When monoclinic MoTiSnS₆ [Cm] is calculated with LDA, the volume of the conventional unit cell is 328.9 Å³, the number of formula units Z is 2 and the volume per atom is 18.27 Å³.